- Ga6Te3SeS2 (Cm), tin incorporated on the gallium sublattice (site 4 of 6), 1 in 18: PBEsol+D3(BJ) (remark: doubtful: it includes the strain energy of another functional's geometry) substitution energy E_sub 1.0 eV